## Ti2NbMn3 [P4/mmm]
PET-OMat-S (machine-learned potential) results
volume of the conventional unit cell: 82.16 Å³
number of formula units Z: 1
volume per atom: 13.69 Å³

## PtSeO5 [P21/c]
r²SCAN+rVV10 results
volume of the conventional unit cell (Z = 4): 294.0 Å³

## Pb2MgF6 [R3]
r²SCAN+rVV10 results
volume of the conventional unit cell (hexagonal axes, Z = 3): 396.4 Å³

## HfO2 [Pbca]
r2SCAN meta-GGA results
volume of the conventional unit cell (Z = 16): 553.9 Å³

## K4SnSe4 [Pnma]
r²SCAN+rVV10 results
volume of the conventional unit cell: 1223 Å³
number of atoms in the cell: 36

## Y2BiSbO8 [Cmmm]
DFT (PBEsol) results
volume of the conventional unit cell (24 atoms): 331.3 Å³

## ZrTi3N4 [Cmmm]
CHGNet 0.3.0 (machine-learned potential) results
volume of the conventional unit cell: 330.4 Å³
number of formula units Z: 4
volume per atom: 10.32 Å³

## BN [P-6m2]
r²SCAN+rVV10 results
volume of the conventional unit cell: 34.97 Å³
number of atoms in the cell: 4

## InAl2N3 [Cm]
DFT (PBEsol) results
volume of the conventional unit cell: 286.9 Å³
number of formula units Z: 4

## Ni3BeAlSi [Cmcm]
r2SCAN meta-GGA results
volume of the conventional unit cell (Z = 4): 251.0 Å³
volume per atom: 10.46 Å³

## Al2InAs3 [Cmc21]
DFT (PBEsol) results
volume of the conventional unit cell: 587.0 Å³
number of atoms in the cell: 24

## β-NiH
DFT (PBEsol) results
volume of the conventional unit cell (8 atoms): 49.50 Å³

## Ga2SeS [P-3m1]
RPBE+D3 results
volume of the conventional unit cell: 191.9 Å³
number of atoms in the cell: 8

## KAgRuCl6 [P312]
MACE-MPA-0 (machine-learned potential) results
volume of the conventional unit cell (9 atoms): 270.6 Å³

## LuCo3Ag2 [P6/mmm]
DFT (PBEsol) results
volume of the conventional unit cell: 91.22 Å³
number of formula units Z: 1

## BeHg3Te4 [P-43m]
PET-OMAD-S (machine-learned potential) results
volume of the conventional unit cell (Z = 1): 247.6 Å³
volume per atom: 30.94 Å³

## DyCuPb [F-43m]
r2SCAN meta-GGA results
volume of the conventional unit cell: 282.0 Å³
number of atoms in the cell: 12

## ScAlO3 [R32]
DFT-LDA results
volume of the conventional unit cell (hexagonal axes, Z = 6): 293.0 Å³
volume per atom: 9.766 Å³

## double perovskite Cs2NaSbCl6
r2SCAN meta-GGA results
volume of the conventional unit cell (40 atoms): 1254 Å³
volume per atom: 31.35 Å³

## Hf2VS4Te2 [Cm]
r²SCAN+D3(BJ) results
volume of the conventional unit cell (18 atoms): 450.6 Å³

## BiBO3 [Ama2]
r²SCAN+rVV10 results
volume of the conventional unit cell: 274.2 Å³
number of atoms in the cell: 20
volume per atom: 13.71 Å³

## Ca8Cr3N8 [C2/m]
r2SCAN meta-GGA results
volume of the conventional unit cell: 612.9 Å³
number of formula units Z: 2

## Cu4SiAs2P6 [P-1]
r²SCANh results
volume of the conventional unit cell (26 atoms): 443.8 Å³
volume per atom: 17.07 Å³

## In2Ga2Te3S [Cm]
r2SCAN meta-GGA results
remark: doubtful: the cells may differ in a second way, such as a distortion that only some of them made, so their differences needn't come from the stated change
volume of the conventional unit cell: 469.7 Å³
number of formula units Z: 2

## Li3LaSb2 [P-3m1]
r²SCAN+rVV10 results
volume of the conventional unit cell: 137.7 Å³
number of atoms in the cell: 6
volume per atom: 22.95 Å³

## Ti2Pd2Ag2InAl [P-4m2]
r2SCAN meta-GGA results
volume of the conventional unit cell: 131.0 Å³
number of formula units Z: 1

## RhTaO4 [I41md]
r²SCAN+rVV10 results
volume of the conventional unit cell (24 atoms): 267.6 Å³

## LiHgO [R-3m]
r2SCAN meta-GGA results
volume of the conventional unit cell (hexagonal axes, Z = 6): 267.7 Å³

## Ba4Cu7Sc2AlO6 [Imm2]
r2SCAN meta-GGA results
volume of the conventional unit cell: 671.6 Å³
number of formula units Z: 2

## Ni3Co3S8 [R-3m]
r2SCAN meta-GGA results
volume of the conventional unit cell (hexagonal axes, Z = 3): 638.4 Å³

## wolframite-type GaTaO4
HSE06 hybrid DFT results
volume of the conventional unit cell: 127.5 Å³
number of atoms in the cell: 12
volume per atom: 10.62 Å³

## ordered ZnS0.6Te0.4 [I-4m2]
DFT (PBE) results
volume of the conventional unit cell (20 atoms): 472.9 Å³